Computed values

Within HSE12s, 3R-CuGaO$_2$ is found to have a conventional cell volume (hexagonal axes, Z = 3) of 129.9 Å³. Zn$_2$Sn$_2$Bi$_3$As [C2] was studied in PBEsol, where its cell volume V equals 504.8 Å³ and its number of atoms in the cell equals 16. Sc$_2$Ta$_2$AlGa$_3$Si$_4$ [C2] was studied in PBE, where its unit cell volume equals 399.1 Å³ and its number of formula units Z equals 2. Within r2SCAN, Cu$_3$Zn$_2$Sb [P$\bar{3}$m1] is found to have a volume of the unit cell (6 atoms) of 89.93 Å³ and a volume per atom of 14.99 Å³. WCoAl$_{10}$ [R$\bar{3}$] was studied in PBEsol, where its conventional cell volume (hexagonal axes) equals 534.7 Å³ and its number of atoms in the cell equals 36. Zr2Ga3Te [Cmcm] was studied in r²SCAN+rVV10, where its unit cell volume equals 477.6 Å³, its number of atoms in the cell equals 24 and its volume per atom equals 19.90 Å³. Within HSE06+D3, HfZr$_2$S$_3$Se$_3$ [Cm] is found to have a unit cell volume of 440.4 Å³ and a number of formula units Z of 2. Sr5CuO3(O2)3 [P2/c] was studied in r²SCAN+U+rVV10, where its unit cell volume (Z = 2) equals 435.6 Å³ and its volume per atom equals 14.52 Å³. Within HSE06, TlBiS2 [R3m] is found to have a volume of the unit cell (hexagonal axes, Z = 3) of 332.2 Å³. Within r2SCAN, Sc$_4$HfIn$_5$ [P4/mmm] is found to have a conventional cell volume (Z = 1) of 220.3 Å³. 2H-AgGaO$_2$ [P6$_3$/mmc] was studied in PBEsol, where its cell volume equals 95.44 Å³, its number of formula units Z equals 2 and its volume per atom equals 11.93 Å³. Nb$_2$Se$_5$ [Pmmn] was studied in LDA, where its volume of the conventional unit cell equals 394.4 Å³ and its number of atoms in the cell equals 14. Within SevenNet-l3i5 (machine-learned potential), Mo2GeC [P3m1] (remark: doubtful: it relaxed to a cell whose proportions differ from the given one's by over 8%) is found to have a unit-cell volume (4 atoms) of 65.79 Å³. Zn$_3$Sn$_3$P$_4$ [I$\bar{4}$m2] was studied in r²SCAN+rVV10, where its volume of the unit cell (20 atoms) equals 466.2 Å³. Within rSCAN, MoAs [P4/nmm] is found to have a volume of the unit cell (4 atoms) of 62.44 Å³. FeB-type TiSi [Pnma] was studied in RPBE, where its unit cell volume (8 atoms) equals 121.6 Å³.